First-principles data

SrNiC2 (Amm2) by HSE06+SOC => undoped conductivity over relaxation time (c, 300 K) 0.00013 ×10¹⁸ per Ω m s, undoped conductivity over relaxation time (c, 600 K) 0.050 ×10¹⁸ per Ω m s, undoped conductivity over relaxation time (c, 900 K) 0.48 ×10¹⁸ per Ω m s
Rh2O3(II)-type In₂O₃, uniaxially strained by +0.75% along [010] by PBEsol (remark: doubtful) => static dielectric constant 14.8
orthorhombic Mn-Pt compound MnPt₃ (Cmmm, #65) by r2SCAN => log moment slope with log volume 0.38, hydrostatic bulk modulus 224 GPa
monoclinic Hf₆ZrCN₆ (Cm, #8), P_N (site 2 of 6), sublattice concentration 1/18 by HSE06 => substitution energy 2.98 eV
tetragonal Co-Pd-Zn compound CoPd₂Zn (P4mm, #99) by LDA => volume 12.7 Å³ per atom
monoclinic calcium manganese oxide CaMn₄O₆ (P2₁, #4) by HSE06 => theoretical band gap 2.12 eV
tetragonal KNaEuTaO₅ (P4/nmm, #129) by r2SCAN => net magnetic moment 0.00 μB per atom
orthorhombic iridium selenide IrSe₂ (Pnma, #62), r²SCAN-relaxed geometry by PBE0 => theoretical least direct gap 1.65 eV